Computed values

Ga2AlP3 (space group Cm) was studied in PET-OMAD-S (machine-learned potential), where its cell volume (Z = 4) equals 485.7 Å³.
ZrTaAu$_{8}$ (space group Cmmm) was studied in DFT-r2SCAN, where its unit-cell volume equals 358.8 Å³, its number of atoms in the cell equals 20 and its volume per atom equals 17.94 Å³.
Within DFT-PBEsol, CaBi$_{2}$O$_{6}$ (space group P-31m) is found to have a cell volume of 132.8 Å³ and a number of formula units Z of 1.
trigonal K2RuCl6 (space group P-3m1, trigonal) was studied in DFT-r2SCAN, where its unit cell volume (9 atoms) equals 234.0 Å³ and its volume per atom equals 26.00 Å³.
MoCr$_{7}$ (space group R-3m) was studied in DFT-PBEsol, where its unit cell volume (hexagonal axes, 48 atoms) equals 562.6 Å³ and its volume per atom equals 11.72 Å³.
VRh (space group Pm-3m) was studied in DFT-r2SCAN, where its unit-cell volume (2 atoms) equals 27.85 Å³.
Within DFT-r2SCAN, La$_{3}$Ir$_{2}$Zn$_{3}$ (space group Cmcm) is found to have a cell volume (32 atoms) of 726.4 Å³.
Ba$_{3}$HfZr$_{2}$Sb$_{6}$ (space group C2/m) was studied in DFT-HSE06, where its cell volume (24 atoms) equals 773.3 Å³.